First-principles data

According to DFT-PBEsol, TiNbO₄ [F222] (remark: another spin order may be lower) has a magnetic moment per formula unit of 0.55 μB.

At the DFT-r2SCAN level, Nb₂RuB₂ [P4/mbm] shows a magnetic moment per formula unit of 0.00 μB.

According to DFT-HSE06, ZnGeN₂ [P-4m2] has a total magnetization of 0.00 μB per formula unit.

According to DFT-r2SCAN, Y2CoZnC [P4/mmm] has a magnetic moment of 0.00 μB/formula unit.

According to BLYP, Fe₅Pd [P-3m1] has a magnetic moment of 13.30 μB per formula unit.

At the r2SCAN+rVV10 level, ZnBe₄Se₄S [P2₁] shows a total magnetic moment per formula unit of 0.00 μ_B.

According to DFT-r2SCAN, NbRe₂N₂ [P6₃/mmc] has a total magnetic moment per formula unit of 0.00 μB.

At the r2SCAN+rVV10 level, Pd₆Se [Pnma] shows a net magnetic moment of 0.00 μB/formula unit.

According to DFT-r2SCAN, NaPb₂OsO₆ [P2₁/c] has a total spin moment of 1.0 μB per formula unit.

According to r2SCAN+rVV10, NiS3 [Pnnm] has a total spin moment of 1.0 μB per formula unit.

According to DFT-r2SCAN, Cu₂N₂IBr [Pmn2₁] has a magnetic moment per formula unit of 0.00 μB.

At the DFT-r2SCAN level, Ba₄Ir₃O₁₀ [P2₁/c] (remark: the magnetic order is undecided) shows a net moment per formula unit of 1.00 μB.